DFT results

According to PBEsol+U, CmCl3 (P63/m, No. 176) has a net moment of 1.75 μB/atom.
According to DFT (r2SCAN), BLaNiPt3 (P6/mmm, No. 191) has a net moment of 0.00 μB/atom.
At the r²SCAN+rVV10 level, BaGe2Te5 (Fd-3m, No. 227) shows a net moment of 0.00 μB/atom.
According to DFT (r2SCAN), L10 PtV has a net moment of 0.00 μB/atom.
According to r²SCAN+U, Mg6NiO8 (Fm-3m, No. 225) has a net moment of 0.00 μB/atom.
At the DFT-PBEsol level, Cu3Au-type MnNi3 (uniaxial [110] strain of +1%) shows a net moment of 1.14 μB/atom. When unstrained MnNi3 (Pm-3m) is measured, the saturation moment per atom is 1.015 μB (ordered, annealed 3 weeks at 470 C, extrapolated to infinite field and 0 K, specific magnetization).
According to DFT (r2SCAN), Mg2MnS6Sc2 (C2/m, No. 12) has a net moment of 0.00 μB/atom.
According to HSE06+D3, CuHg2InSe4 (I-42m) has a net moment of 0.00 μB/atom.
According to hybrid DFT (HSE06), Mo13O33 (C2, No. 5) has a net moment of 0.00 μB/atom.
At the DFT (r2SCAN) level, cobalt blue (Al2CoO4) shows a net moment of 0.00 μB/atom.
According to r²SCAN+rVV10, HSeY (P-6m2, No. 187) has a net moment of 0.00 μB/atom.
According to DFT-PBEsol, the (001) surface of CuNi2 (C2/c, No. 15) (4.0 Å thick film) has a net moment of 0.39 μB/atom.
At the r²SCAN+U level, Ag2MgMn2O6 (R-3, No. 148) shows a net moment of 0.55 μB/atom.
According to DFT (r2SCAN), Ge2MnZr2 (C2/m, No. 12) has a net moment of 0.00 μB/atom.
According to DFT (r2SCAN), Li13N7Zn4 (R-3m, No. 166) has a net moment of 0.00 μB/atom.
At the DFT (r2SCAN) level, K2AgNbS4 (Fddd) shows a net moment of 0.00 μB/atom.
According to DFT (r2SCAN), BiLaPbY (Cmcm, No. 63) has a net moment of 0.00 μB/atom.
At the r²SCAN+U level, Cu2O3Sr (Cmmm, No. 65) shows a net moment of 0.00 μB/atom.
According to r²SCAN+rVV10, Be3MgSe4 (I-42m, No. 121) has a net moment of 0.00 μB/atom.
At the AM05 level, Ni3Pd2 (Pm, No. 6) shows a net moment of 0.54 μB/atom.
At the DFT (r2SCAN) level, Ag2CrGe8Te11 (P1) shows a net moment of 0.12 μB/atom.
According to DFT (r2SCAN), CoIrPt14 (Amm2, No. 38) has a net moment of 0.43 μB/atom.
According to DFT (r2SCAN), La2Ni16Zn (R3m, No. 160) has a net moment of 0.37 μB/atom.
At the r²SCAN+rVV10 level, ClGdS (P21/c, No. 14) shows a net moment of 0.00 μB/atom.